CsH₂PO₃ (No. 14) by r2SCAN meta-GGA => energy spacing of the two uppermost valence bands 0.00 eV
AuSbCl₆ (No. 2) by r²SCAN+rVV10 => energy spacing of the two uppermost valence bands 0.56 eV
rubidium actinium tungsten oxide (RbAcW₂O₈) (No. 12) by r2SCAN meta-GGA => energy spacing of the two uppermost valence bands 0.07 eV
potassium zinc chloride (KZn₂Cl₅) (No. 11) by r²SCAN+rVV10 => energy spacing of the two uppermost valence bands 0.00 eV
C₆H₄N₃Cl (No. 2) by r²SCAN+rVV10 => energy spacing of the two uppermost valence bands 0.14 eV
Ag2SeO4 (I-42m) by r2SCAN meta-GGA => energy spacing of the two uppermost valence bands 1.19 eV
terbium sulfide (TbS₂) (No. 14) by r2SCAN meta-GGA => energy spacing of the two uppermost valence bands 0.00 eV
barium bismuth aluminum sulfide (BaBiAlS₄) (No. 11) by r²SCAN+rVV10 => energy spacing of the two uppermost valence bands 0.13 eV
calcium titanium sulfide (CaTiS₃) (No. 62) by r2SCAN meta-GGA => energy spacing of the two uppermost valence bands 0.03 eV
CsMo₃Br₃Cl₄ (No. 163) by r²SCAN+U+rVV10 => energy spacing of the two uppermost valence bands 0.00 eV
C₁₂H₆Br₂Cu₂FeN₈ (No. 15) by r²SCAN+rVV10 => energy spacing of the two uppermost valence bands 0.04 eV
LiCuP₂O₆ (No. 15) by r2SCAN meta-GGA => energy spacing of the two uppermost valence bands 0.43 eV